Simulation summary

formula & space group & functional & magnetisation μ0M in r2SCAN [T] \\
\hline
TaMnAl & No. 74 & r²SCAN & 0.00 \\